First-principles data

Task: estimate the a hydrogen-like model (on r2SCAN+rVV10's band mass) result for silver at an interstitial site in Al2 As1 Sb1 (P-4m2, tetragonal) (remark: a hydrogen-like estimate).
Answer: donor level below the CBM (DD-RSH-CAM) 0.02 eV and deepest defect level from the nearest band edge (DD-RSH-CAM) 0.02 eV

Task: estimate the DFT (r2SCAN) result for Cs4Ga2S5 (P-1).
Answer: band gap Eg neglecting spin-orbit coupling (r2SCAN) 3.36 eV

Task: estimate the DFT (r2SCAN) result for Na1 Ni1 S3 U1 (Cmcm, orthorhombic).
Answer: average Bader charge of Na 0.89 e, average Bader charge of Ni 0.37 e, average Bader charge of U 2.02 e and average Bader charge of S -1.09 e

Q: What does r2SCAN+rVV10 give for melt-quenched amorphous 45BaO–32ZnO–23SiO2 (mol%) (remark: a learned potential made the glass)?
A: The vibrational specific heat (harmonic, T = 500 K) is 0.457 J g⁻¹ K⁻¹ and the vibrational specific heat (harmonic, T = 600 K) is 0.471 J g⁻¹ K⁻¹.

Task: estimate the DFT (r2SCAN) result for Ba1 Cu2 S2 (021) (P21/c, monoclinic).
Answer: surface energy per unit area 0.5 J/m2

Q: What does DFT (r2SCAN) give for Ag1 Co1 Sc2 Sn2 (P3m1, trigonal)?
A: The Sc 3d orbital occupancy per atom is 1.9, the occupied Sc 3d band centre relative to EF is -1.74 eV, the Co 3d orbital occupancy per atom is 7.8, the occupied Co 3d band centre relative to EF is -2.01 eV, the Ag 4d orbital occupancy per atom is 9.7 and the occupied Ag 4d band centre relative to EF is -5.50 eV.

Q: What does r2SCAN+U+rVV10 give for Br48 Cu8 Mo1 Tl23 (P1, triclinic) (remark: the magnetic order is undecided)?
A: The magnetic moment per atom is 0.0 Bohr magnetons per atom.

Task: estimate the DFT (r2SCAN) result for Rh4 Ru1 (231) (I4/m, tetragonal).
Answer: surface energy per unit area 2.6 J/m2

Q: What does DFT-LDA give for iron substituting for copper in Ag2 Cu1 Se4 Sn1 (I-4, tetragonal) (1 in 4)?
A: The density of states N(E) averaged over approximately EF ± 0.4 eV is 0.480 states/eV per atom, the spin polarization near the Fermi level is 1.42 %, the net magnetic moment of the simulation cell (spin only) is 3.919 μ_B and the highest spin magnetic moment among all atomic sites is 3.320 μ_B.

Q: What does r2SCAN+U give for MgCoSiO4 olivine (at 600 K)?
A: The median mean free path of heat-carrying phonons is 13 nm, the median group speed of heat-conducting phonon modes is 3.9 km s⁻¹ and the median lifetime of heat-carrying phonons is 3.2 ps.

Task: estimate the HSE06+D3 result for C6 Cl2 F1 N3 O6 (C2, monoclinic) (at 1.5 GPa).
Answer: computed Eg 3.7 eV

Q: What does Boltzmann equation in the hybrid HSE06 give for Cu2 La1 O4 (C2/m, monoclinic) (temperature: 300)?
A: The phonon ⟨Γ/ω⟩ at 300 K (HSE06, BTE) is 1.79 % and the HSE06 BTE fraction of phonon thermal conductivity arising from intermode tunneling at 300 K is 5.70 %.

Q: What does HSE06 with spin–orbit coupling give for electron carriers in Ag1 O8 W2 Y1 (C2/m, monoclinic)?
A: The thermopower at 300 K for a doping level of 1e+18 cm⁻³ is -718 μV/K, the thermopower at 300 K for a doping level of 1e+19 cm⁻³ is -520 μV/K, the thermopower at 300 K for a doping level of 1e+20 cm⁻³ is -322 μV/K and the thermopower at 300 K for a doping level of 1e+21 cm⁻³ is -125 μV/K.

Task: estimate the PET-OMat-S (machine-learned potential) result for As1 Ba1 Cd1 Na1 (P4/nmm, tetragonal).
Answer: lowest optical phonon frequency at Γ (imaginary shown as negative) 23.59 cm⁻¹

Task: estimate the OFR2 result for C2V3Mo (P-3m1).
Answer: atomic volume 11 Å³/atom

Task: estimate the DFT (r2SCAN) result for Hg (quicksilver) (Cmmm, orthorhombic).
Answer: colour parameter L* 79, CIE a* -7, b* value -8 and metric chroma C*ab 10

Task: estimate the DFT (r2SCAN) result for Cu1 F1 Se1 (Pmn21, orthorhombic).
Answer: computed Eg 0.0 eV

Task: estimate the r2SCAN+rVV10 result for KHoTe4 (P4/nbm).
Answer: crystallographic density Dx 5.96 g/cm3 and energy relative to competing phases 6 meV atom⁻¹

Task: estimate the r2SCAN+rVV10 shifted to the HSE06 gap result for Cs2 K1 Nb1 Te4 (I-42m, tetragonal).
Answer: computed E_onset − Eg 0.02 eV, photon energy at which the direct absorption coefficient reaches 10 μm⁻¹ 2.27 eV, direct absorption coefficient at 589 nm 6.5 per μm and photovoltaic efficiency limit of a 0.5 μm film from direct optical transitions 25.9 %

Task: estimate the DFT (r2SCAN) result for Ge1 Ni8 Si1 Y2 (Immm, orthorhombic) (+2% biaxial strain in the (001) plane).
Answer: atomic volume 14 Å³/atom

Task: estimate the r2SCAN+U result for F5 O1 V2 (P1, triclinic).
Answer: Pugh's ductility index (B/G) 0.68, longitudinal sound velocity 4.93 km s⁻¹, transverse sound velocity 3.47 km s⁻¹, mean acoustic wave velocity 3.77 km s⁻¹, characteristic Debye temperature Θ 482 K and glass limit of κ_lat 1.2 W/m-K

Q: What does r2SCAN+rVV10 give for a CoAl(111)/Au(111) stack?
A: The work of separation is 3.19 J/m2, the shortest distance across the interface is 2.50 Å and the contact potential difference Φ(CoAl) − Φ(Au) is -0.738 eV.

Task: estimate the r2SCAN+rVV10 result for Ca1 Pb4 S5 (Immm, orthorhombic).
Answer: b-axis electron effective mass 0.22 m_0, conduction-band effective mass along c 0.36 m_0 and electron effective mass along a 0.43 m_0

Q: What does r2SCAN+U give for Ca1 Mn1 O8 S2 (P-3m1, trigonal)?
A: The atomic volume is 13 Å³/atom.